Simulation summary

According to r²SCAN, the N$_{i}$ (q = 0) defect in La$_4$CaTe$_5$ (I4/m, tetragonal) (supercell size: 30 atoms) has a N(E) within ~0.4 eV of E$_F$ of 0.504 states/eV per atom.
At the PBE0 level, Ca on Y's site next to Hf on Y's site in cubic Y2O3 (Ia-3) shows a (0/+) thermodynamic transition level above the valence band edge of 0.78 eV and a (-/0) thermodynamic transition level above the valence band edge of 5.79 eV.